DFT results

- Ba3SiO5 (space group I4/mcm), C on the O site, position 16l, fractional coordinates 0.13, 0.63, 0.34, optimal growth conditions for incorporating the defect: r²SCAN with HSE06 band edges E_form at the VBM (q = -2) 8.96 eV
- TaMn2Pd9 (space group P4/mmm): r2SCAN (remark: the magnetic order is undecided) magnetic moment per atom 0.00 μB per atom
- CsHIBr (space group Pm): r²SCAN+rVV10 mh* along [101] 0.30 m0, effective hole mass parallel to b 12 m0, hole effective mass at 5° from [10−1] 32 m0
- NbTi3N4 (space group Pmmm): HSE06 DOS within ~0.2 eV of EF 0.339 states/eV per atom
- 1T-VSe2, Mo on the vanadium site, on 1 of 9 sublattice sites: PBEsol+DMFT maximum PM-phase persistent d-shell moment 0.571 Bohr magnetons, highest instantaneous on-site magnetic moment of the d electrons 1.948 Bohr magnetons
- Nb2Te3 (space group P21/m): r2SCAN R at λ = 450 nm 41 %, R at λ = 550 nm 41 %, R at λ = 633 nm 41 %, R at λ = 650 nm 41 %
- NiPtCu2 (space group C2/m): r2SCAN formation energy per atom -0.09 eV per atom
- LaNiIO6 (space group P312), at T = 300 K: r2SCAN a-axis phonon thermal conductivity κph 6.2 W m-1 K-1, lattice contribution to the b-axis thermal conductivity 6.2 W m-1 K-1, lattice thermal conductivity along [001] 6.2 W m-1 K-1
- C16H16N2O4Se (space group C2/c): r²SCAN+rVV10 electron effective mass me* at 5° from c 10 m0
- Ba2OsBiO6 (space group R-3), P = 6 GPa: HISS (remark: not the ground state) lowest q = 0 optical phonon frequency ν_opt (minus sign if imaginary) 38.69 1/cm
- CaReB4 (space group Pbam): Meep, on r²SCAN with the gap of HSE06 dense L/S contrast of the mask 96.8 %, two-pitch best-focus delta of the mask 5.1 nm
- LiRhAl2 (space group Fm-3m): r2SCAN R at λ = 450 nm 37 %, R at λ = 550 nm 35 %, R at λ = 633 nm 75 %, R at λ = 650 nm 79 %